First-principles data

tetragonal barium lutetium palladium oxide BaLu2PdO5 (P4/mbm, tetragonal) was studied in GGA-PBEsol, where its strong-absorption onset (α = 10 μm⁻¹) equals 3.133 eV, its 589 nm reflectivity equals 21.45 %, its 589 nm refractive index equals 2.724, its imaginary refractive index (589 nm) equals 0.049, its 193 nm refractive index equals 2.242 and its imaginary refractive index (193 nm) equals 1.225. tetragonal manganese cadmium sulfide MnCdS2 (P-4m2, tetragonal) was studied in r2SCAN+rVV10 (remark: not the ground state), where its strong-absorption onset (α = 10 μm⁻¹) equals 3.030 eV, its 589 nm reflectivity equals 23.27 %, its 589 nm refractive index equals 2.862, its imaginary refractive index (589 nm) equals 0.053, its 193 nm refractive index equals 2.240 and its imaginary refractive index (193 nm) equals 1.594.